First-principles data

Compound  Symmetry  System  Method  Result
SrCuTeF  P4/nmm  Va_Cu defect, under the most favorable growth conditions for the defect  r2SCAN with HSE06 band edges  ΔE_f(q = 0) with the Fermi energy at the VBM 0.47 eV; ΔE_f(q = -1) with the Fermi energy at the VBM 0.56 eV
Ag3Sn2Si3P6  I-43m  Va_P defect, under the most favorable growth conditions for the defect  r2SCAN with HSE06 band edges  ΔE_f(q = 0) with the Fermi energy at the VBM 1.76 eV; ΔE_f(q = -1) with the Fermi energy at the VBM 1.79 eV; ΔE_f(q = -2) with the Fermi energy at the VBM 1.88 eV; ΔE_f(q = -3) with the Fermi energy at the VBM 2.06 eV